[DFT (r2SCAN)] Zr3C2Bi (space group No. 194): first-neighbor distance r(Zr–C) = 2.28 angstrom, first-neighbor distance r(Zr–Bi) = 3.15 angstrom
[r²SCAN with spin–orbit coupling] K2Ga2As2O7 (space group P-3m1): r2SCAN-calculated gap including spin-orbit effects = 4.62 eV
[r²SCAN with HSE06 band edges] Ag2Ga2Se3S (space group C2), Ga on Ag's site (remark: further charges may be stable): zero-phonon line for hole capture in charge state +1 = 1.12 eV, Franck-Condon shift dFC for capture of a hole by a center of charge +1 = 0.50 eV, mean energy of the phonons coupled to hole capture by a centre of charge +1 = 21 meV, lower bound on the HR factor for hole capture at charge +1 = 23.5, classical NMP hole-capture barrier (initial charge state +1) = 0.19 eV, PL peak position for radiative hole capture by the +1 charge state = 0.62 eV
[DFT (r2SCAN)] Al4Ag2Y3 (space group No. 12): D(EF) = 0.49 per eV per atom
[DFT (r2SCAN)] (001) CaKP surface (space group No. 129): surface ionization potential (IP) = 2.47 eV
[PET-OMat-S+D3(BJ) (machine-learned potential)] Hg4CdMg2Te7 (space group No. 160): volume = 34.5 Å³/atom
[DFT (r2SCAN)] Na2Te2AsPO10 (space group No. 1): crystal density = 4.294 g cm⁻³, mean nearest-neighbour distance = 1.774 angstrom, cell length a = 5.692 angstrom, lattice parameter b = 6.592 angstrom, cell length c = 6.951 angstrom, average distance from P to its 4 nearest neighbors = 1.546 angstrom
[DFT (r2SCAN)] V2TlRbO6 (space group No. 15): Rb 4p PDOS per atom integrated over occupied states = 6.0, rubidium 4p band centre (filled states only, valence band top at zero) = -8.49 eV, Tl 6s PDOS per atom integrated over occupied states = 1.9, thallium 6s band centre (filled states only, valence band top at zero) = -2.42 eV, Tl 6p PDOS per atom integrated over occupied states = 0.4, thallium 6p band centre (filled states only, valence band top at zero) = -2.62 eV
[DFT (r2SCAN)] HfGdF7 (space group No. 4): F 2p PDOS per atom integrated over occupied states = 5.5, fluorine 2p band centre (filled states only, valence band top at zero) = -1.69 eV
[DFT (r2SCAN)] SrRhRuO6 (space group P312), at 300 K: phonon thermal conductivity = 5.6 W m⁻¹ K⁻¹, lattice thermal conductivity κ_pure of isotopically pure material = 5.6 W m⁻¹ K⁻¹, lattice thermal conductivity κL for 100 nm grains = 4.3 W m⁻¹ K⁻¹, thermal diffusivity α (lattice only) = 2.4 mm²/s, constant-volume heat capacity = 2.32 MJ/(m³ K), anharmonic linewidth/frequency (heat-capacity-weighted, %) = 1.8
[r²SCAN with HSE06 band edges] beta-YB3H12, substitutional magnesium on the yttrium site: ε(1−/1+) − Ev = 3.28 eV, Ec − ε(1−/1+) = 2.62 eV
[r²SCAN+rVV10] MnGa2TeSe3 (space group P1): C45 = -0.6 GPa, C46 = -0.6 GPa, C56 = 1.1 GPa